DFT results

LaMg₂(111) (Fd3̄m) on top of BaNiO₃(101̄0) (P6₃/mmc) was studied in r2SCAN+rVV10 (remark: this method failed a lab check: work of separation), where its work of separation equals 3.00 J/m².

Within r2SCAN+rVV10, P63mc MgTe(10-10) on Fm-3m RaF2(111) is found to have a work of separation of 0.82 J/m², a shortest distance across of 1.90 Å and an interface dipole of 1.34 eV.

Ir(111) on SnO2-ended BaSnO3(001) (cubic perovskite structure) was studied in r2SCAN+rVV10 (remark: this method failed a lab check: a work of adhesion's change between two substrates), where its work of separation equals 1.89 J/m², its work of adhesion (at most twice the metal's surface energy) equals 1.89 J/m² and its contact angle equals 110 degrees.

Within r2SCAN+rVV10, a film of Ir(001) on NiSi₂(110) (remark: this method failed its lab check) is found to have a work of separation of 4.82 J/m², a work of adhesion (at most twice the metal's surface energy) of 4.82 J/m² and a contact angle of 69 degrees.

a film of Ta(110) on Ni₂Si(100) was studied in r2SCAN+rVV10 (remark: this method failed its lab check), where its work of separation equals 4.49 J/m², its work of adhesion (at most twice the metal's surface energy) equals 4.49 J/m² and its contact angle equals 55 degrees.

a film of NiAl(110) on MoB(112) was studied in r2SCAN+rVV10, where its work of separation equals 3.49 J/m², its work of adhesion (at most twice the metal's surface energy) equals 3.49 J/m², its contact angle equals 41 degrees and its spacing equals 1.62 Å.

Mo(100) (Im3̄m) on top of NbN(100) (Fm3̄m) was studied in r2SCAN+rVV10, where its work of separation equals 5.85 J/m², its shortest distance across equals 2.12 Å and its contact potential equals 0.621 eV.

Within r2SCAN+rVV10, CuGaSe₂(101) (I4̄2d) on top of Ag₃PS₄(010) (Pmn2₁) is found to have a work of separation of 0.36 J/m², a shortest distance across of 2.14 Å and an interface dipole of -0.08 eV.

Ta₂GaC(0001) (P6₃/mmc) on top of BN(110) (F4̄3m) was studied in r2SCAN+rVV10 (remark: this method failed a lab check: work of separation), where its work of separation equals 3.76 J/m².

Within r2SCAN+rVV10, Pt(111) (Fm3̄m) on top of ZnWO₄(010) (P2/c) (remark: this method failed a lab check: work of separation) is found to have a work of separation of 0.84 J/m².

Os(0001) on TaN-ended Ta2N(10−11) (ε-Fe2N structure) was studied in r2SCAN+rVV10, where its work of separation equals 3.59 J/m², its work of adhesion (at most twice the metal's surface energy) equals 3.59 J/m², its contact angle equals 90.8 degrees and its spacing equals 2.09 Å.

P-43n Ag3PO4(110) on Ibam SiSe2(010), fit 2 was studied in r2SCAN+rVV10, where its work of separation equals 0.479 J/m², its shortest distance across equals 2.51 Å and its interface dipole equals 0.715 eV.

CaAg(010) (Cmcm) on top of Cu₂ZnSiS₄(010) (Pmn2₁) was studied in r2SCAN+rVV10 (remark: this method failed a lab check: work of separation), where its work of separation equals 0.882 J/m².

Within r2SCAN+rVV10, CdTe(110) (F4̄3m) on top of BaSrTi₂O₆(100) (I4mm) [perovskite (110)] is found to have a work of separation of 0.57 J/m², a shortest distance across of 2.22 Å and an interface dipole of 0.72 eV.

Fm-3m Pt(111) on P-3m1 MgI2(0001) was studied in r2SCAN+rVV10 (remark: this method failed a lab check: work of separation), where its work of separation equals 0.518 J/m².

BaSnO₃(110) (Pm3̄m) on top of BaGeF₆(011̄2) (R3̄m) was studied in r2SCAN+rVV10, where its work of separation equals 0.78 J/m², its shortest distance across equals 2.20 Å and its interface dipole equals 0.14 eV.

Within r2SCAN+rVV10, CdTe(111)B (F4̄3m) on top of Bi₂Te₃(0001) (R3̄m) is found to have a work of separation of 0.404 J/m² and a shortest distance across of 3.16 Å.

Fe(110) on MgO(001) (rock salt structure) was studied in r2SCAN+rVV10 (remark: this method failed a lab check: a work of adhesion's change between two substrates), where its work of separation equals 0.90 J/m², its work of adhesion (at most twice the metal's surface energy) equals 0.90 J/m² and its contact angle equals 133 degrees. In experiments on Fe on MgO, the work of adhesion is 1.11 J/m² (liquid metal, in vacuum, sessile drop contact angle).

Within r2SCAN+rVV10, Au(110) (Fm3̄m) on top of Pt₅Se₄(001) (P2₁/c) is found to have a work of separation of 1.44 J/m², a shortest distance across of 2.55 Å and a contact potential of -0.321 eV.

Within r2SCAN+rVV10, P63mc GaN(11-20) on Cm ScAl3N4(010) [wurtzite (11-20)] is found to have a work of separation of 4.33 J/m², a shortest distance across of 1.89 Å and an interface dipole of 1.28 eV.

Within r2SCAN+rVV10, P6422 TaSi2(10-10) on Pnma Ca3SiO(001) (remark: this method failed a lab check: work of separation) is found to have a work of separation of 2.24 J/m².

Within r2SCAN+rVV10, La₂Si₂O₇(011) (P2₁/c) on top of CaMoO₄(001) (I4₁/a) is found to have a work of separation of 0.72 J/m², a shortest distance across of 2.37 Å and an interface dipole of -1.89 eV.

Within r2SCAN+rVV10, P63/mmc GaSe(0001) on P63/mmc WSe2(0001) is found to have a work of separation of 0.256 J/m², a shortest distance across of 3.66 Å and an interface dipole of -0.00106 eV.

Immm K2PtS2(011) on P-3m1 TiS2(0001) was studied in r2SCAN+rVV10, where its work of separation equals 0.574 J/m², its shortest distance across equals 3.04 Å and its interface dipole equals -2.97 eV.